DFT results

r2SCAN gives Zr3Mo3N4 [R32] a conventional cell volume (hexagonal axes) of 381.5 Å³ and a number of atoms in the cell of 30. r2SCAN predicts that the Mn-Ni compound MnNi2 [Pnma] has a conventional cell volume (12 atoms) of 139.1 Å³. r²SCAN+rVV10 gives Sc4InS6 [Cmcm] a cell volume V of 892.8 Å³, a number of atoms in the cell of 44 and a volume per atom of 20.29 Å³. optB86b-vdW gives the Ru-Co-Al compound Ru2CoAl4 [R-3m] a volume of the unit cell (hexagonal axes, Z = 3) of 299.0 Å³ and a volume per atom of 14.24 Å³. r2SCAN gives Ca2MnBiO6 (calcium manganese bismuth oxide) [C2/m] a volume of the unit cell (20 atoms) of 249.0 Å³. PET-OMAD-S (machine-learned potential) predicts that the Au-Cu-Sn compound AuCuSn2 [P-3m1] has a cell volume (4 atoms) of 81.12 Å³ and a volume per atom of 20.28 Å³. r²SCAN+U predicts that FeIn2SbO7 [Imma] has a unit cell volume (44 atoms) of 511.7 Å³. r2SCAN predicts that InVMoO7 (indium vanadium molybdenum oxide) [R-3] has a unit cell volume (hexagonal axes, Z = 6) of 1136 Å³. MACE-MPA-0 (machine-learned potential) predicts that Mg2Zn4SeS4Te [Cm] has a volume of the conventional unit cell (24 atoms) of 559.2 Å³. HSE06 predicts that CdMgTe2 (cadmium magnesium telluride) [P4/mmm] has a volume of the unit cell of 108.7 Å³ and a number of formula units Z of 1. r2SCAN predicts that TaTi2C3 [P-6m2] has a conventional cell volume of 132.3 Å³ and a number of formula units Z of 2. PET-OMat-S+D3(BJ) (machine-learned potential) predicts that GeC [P2/m] has a unit-cell volume of 119.9 Å³, a number of formula units Z of 4 and a volume per atom of 14.99 Å³. r2SCAN gives the Mn-Fe-Al compound Mn2FeAl3 [C2/m] a unit cell volume of 163.0 Å³, a number of formula units Z of 2 and a volume per atom of 13.58 Å³. GFN1-xTB (tight binding) gives PbSe (lead selenide) [Cmcm] (remark: doubtful: it relaxed to a cell whose proportions differ from the given one's by over 8%) a volume of the conventional unit cell of 207.4 Å³ and a number of atoms in the cell of 8. r2SCAN gives ScNi3Si2 (scandium nickel silicide) [P6/mmm] a cell volume V of 77.37 Å³, a number of atoms in the cell of 6 and a volume per atom of 12.90 Å³. PBEsol gives the Hf-Ti-Cu-Al compound HfTiCu4Al2 [P-6m2] a volume of the unit cell of 113.9 Å³ and a number of atoms in the cell of 8.